cubic Mo(110)/tetragonal ZrSiO4(110)
functional: r2SCAN+rVV10
shortest distance across: 2.08 Å
interface dipole: 0.0879 eV

C12H9NO4 in No. 2
functional: r2SCAN+rVV10
calculated least direct gap: 2.98 eV